hexagonal Bi2Te3 in P63/mmc / HSE06 with spin-orbit coupling / SOC-included electronic gap at the HSE06 level: 0.35 eV / E_inv (HSE06, negative for inverted bands): -0.40 eV / topological gap (HSE06): 0.35 eV